| Crystal | Space group | Functional | Result |
|---|---|---|---|
| MgNi2As2 (magnesium nickel arsenide) | I4/mmm | r2SCAN meta-GGA | cell volume (10 atoms) 153.7 Å³ |
| Zr2RuO6 (zirconium ruthenium oxide) | P2_1/c | r2SCAN meta-GGA | unit cell volume (18 atoms) 207.7 Å³ |
| Zr2CoSi2 (zirconium cobalt silicide) | Immm | PET-OMat-S (machine-learned potential) | unit cell volume (10 atoms) 159.8 Å³ |
| Pt3Au2Cu | C2/m | EAM (force field) | unit cell volume 178.9 Å³; number of atoms in the cell 12 |
| Ru2Pt2NiAl5 intermetallic | P4mm | DFT (PBE) | volume of the unit cell (10 atoms) 137.5 Å³; volume per atom 13.75 Å³ |
| Ti3ZrRu4 intermetallic | Pmmm | PET-MAD-S 1.6 (machine-learned potential) | cell volume 122.3 Å³; number of formula units Z 1 |
| W2N3Cl3 | Pm | r2SCAN+rVV10 | volume of the conventional unit cell 134.1 Å³; number of formula units Z 1 |
| ScOF | Pmmn | r2SCAN+rVV10 | unit cell volume 68.88 Å³; number of formula units Z 2; volume per atom 11.48 Å³ |
| LuNbO4 | I41/amd | PET-OMAD-S (machine-learned potential) | cell volume 338.7 Å³; number of formula units Z 4 |
| CdZnTe2 (cadmium zinc telluride) | P-4m2 | bond-order (force field) | unit-cell volume 122.4 Å³; number of atoms in the cell 4 |
| Mn3Fe3PtCo | P4mm | r2SCAN meta-GGA | unit-cell volume (8 atoms) 107.5 Å³ |
| Ba5Mn2O7 (barium manganese oxide) | P-1 | r2SCAN+U | conventional cell volume 258.4 Å³; number of atoms in the cell 14 |
| RuCoSi4 (ruthenium cobalt silicide) | P4/mmm | DFT (PBE) | conventional cell volume 83.54 Å³; number of atoms in the cell 6 |
| AgPb4O4Cl | P4/n | r2SCAN+rVV10 | unit cell volume (Z = 2) 415.8 Å³ |
| LuGaPAs | Pmm2 | DFT (PBE) | unit cell volume 107.1 Å³; number of atoms in the cell 4; volume per atom 26.77 Å³ |
| MnFe2Al3 intermetallic | Cmmm | OFR2 | unit cell volume 142.8 Å³; number of formula units Z 2 |
| LiYCu4 intermetallic | F-43m | MS-PBEl | volume of the conventional unit cell (24 atoms) 358.0 Å³ |
| CsAgGeF6 | F-43m | HSE06 hybrid DFT | unit-cell volume (Z = 4) 667.4 Å³; volume per atom 18.54 Å³ |
| FeOCl-type ZrNI | - | vdW-DF-cx | conventional cell volume (Z = 2) 143.8 Å³ |
| alpha-PbO2-type SnO2 | Pbcn | MACE-MPA-0 (machine-learned potential) | unit cell volume 147.4 Å³; number of formula units Z 4 |
| CaCoGeO4 | Pnma | r2SCAN+U | unit cell volume 361.5 Å³; number of formula units Z 4 |
| Ba2YGaTe5 | Cmc21 | r2SCAN+rVV10 | conventional cell volume 1279 Å³; number of atoms in the cell 36 |
| V4CuGa intermetallic | Cmmm | HSE06 hybrid DFT | volume of the unit cell (Z = 2) 160.1 Å³ |
| Hf2Sn intermetallic | Cmmm | r2SCAN meta-GGA | unit cell volume 258.1 Å³; number of atoms in the cell 12 |